TmNiSn in Pnma was studied in DFT-r2SCAN, where its ρ × λ (worst axis) equals 24.7 ×10⁻¹⁶ Ω m².
the In0.6875Al0.3125As0.125Sb0.875–InAlSb (In content 25%) heterointerface on In0.5Al0.5Sb(001) was studied in HSE06 with spin–orbit coupling, where its CBM of In0.25Al0.75Sb relative to In0.6875Al0.3125As0.125Sb0.875 equals 0.611 eV, its VBM of In0.6875Al0.3125As0.125Sb0.875 relative to In0.25Al0.75Sb equals 0.107 eV, its theoretical band gap of In0.6875Al0.3125As0.125Sb0.875 equals 0.569 eV and its theoretical band gap of In0.25Al0.75Sb equals 1.287 eV.
Within DFT-r2SCAN, MgNi2As2 in C2/m is found to have an elastic constant C11 of 163 GPa, an elastic constant C12 of 83.0 GPa, an elastic constant C13 of 88.9 GPa, an elastic constant C22 of 186 GPa, an elastic constant C23 of 61.7 GPa and an elastic constant C33 of 163 GPa.
Within r2SCAN+rVV10, Mg2CdSe3 in Cc is found to have a κph,a (300 K, r2SCAN BTE) of 5.64 W/mK, a component of the lattice thermal conductivity tensor along b at 300 K (DFT-r2SCAN, BTE) of 4.95 W/mK, a lattice thermal conductivity along [001] at 300 K obtained by solving the BTE with r2SCAN force constants of 5.48 W/mK, a κ-weighted median phonon MFP (r2SCAN, BTE, 300 K) of 122.0 nm, a κL (avg., isotopically pure, 300 K, r2SCAN-BTE) of 5.43 W/mK and a proportion of heat-carrying phonon scattering due to four-phonon interactions in an r2SCAN BTE calculation at 300 K of 16.1 %.
BaLa2MnO5 in P4/mbm was studied in DFT-r2SCAN, where its volume per atom equals 15.3 Å^3/atom.
Na2Zn(SeO4)2·2H2O in P-1 was studied in DFT-r2SCAN, where its 1D u_rms(Na) at 298 K equals 0.146 Å, its 1D u_rms(Zn) at 298 K equals 0.106 Å, its 1D u_rms(H) at 298 K equals 0.165 Å, its 1D u_rms(Se) at 298 K equals 0.092 Å and its 1D u_rms(O) at 298 K equals 0.120 Å.
Sc4CSeS2 in Cmme was studied in DFT-HSE06 (remark: doubtful: it includes the strain energy of another functional's geometry), where its formation energy equals -1.65 eV per atom.
Within DFT-r2SCAN, AgBiO(SeO4) in C2/c is found to have a density of states effective mass for electrons of 0.76 m_0, a conduction-band effective DOS at 300 K of 1.7e+19 per cm³, an energy of the next conduction band above the lowest one of 0.78 eV, a hole effective mass of 0.62 m_0, a mh* (DOS) of 2.9 m_0 and an effective density of states in the valence band at 300 K of 1.2e+20 per cm³.
Within DFT-r2SCAN, TaW2 in Fmmm is found to have a net magnetization of 0.00 Bohr magnetons per atom.
TiSi3C4 in P3m1 (uniaxial strain ∥ [1-100]: +2.4%, transverse dimensions constant) was studied in DFT-r2SCAN, where its theoretical minimum direct band gap equals 1.642 eV.
SrMgSi2P4 in I-4 was studied in DFT-r2SCAN, where its Fröhlich coupling constant α for holes equals 0.795, its polaronic binding energy of a hole equals 29 meV, its polaronic hole mass equals 0.85 m_0 and its mean polar LO phonon energy equals 35 meV.
Within DFT-r2SCAN, Y3Co3Zn in Cmcm is found to have a volume per atom of 19.1 Å^3/atom.
BaAl4O7 in Pnma was studied in DFT-r2SCAN, where its 5p orbital population per Ba atom (occupied states) equals 5.9, its occupied Ba 5p band center relative to the valence band maximum equals -10.59 eV, its 3p orbital population per Al atom (occupied states) equals 0.7, its occupied Al 3p band center relative to the valence band maximum equals -3.61 eV, its 2p orbital population per O atom (occupied states) equals 5.3 and its occupied O 2p band center relative to the valence band maximum equals -2.61 eV.
Within vdW-DF-cx, Ge3SnC6 in R3m (remark: doubtful: it includes the strain energy of another functional's geometry) is found to have a formation energy of 0.80 eV per atom.
Within PET-MAD-S 1.6 (machine-learned potential), a ScPdIn2(110) slab in C2/m (6.7 Å thin film) is found to have a surface energy of 1.07 J/m2.
La5Sb4Te in Immm was studied in r2SCAN+rVV10, where its unscreened Drude plasma frequency ħω_p equals 2.73 eV, its minimum unscreened ħω_p over polarizations equals 2.59 eV, its energy of the lowest-lying plasmon equals 0.80 eV, its interband transition threshold equals 1.16 eV, its width of the transparency window above the plasmon equals 0.36 eV and its solar energy absorption of an opaque layer equals 64 %.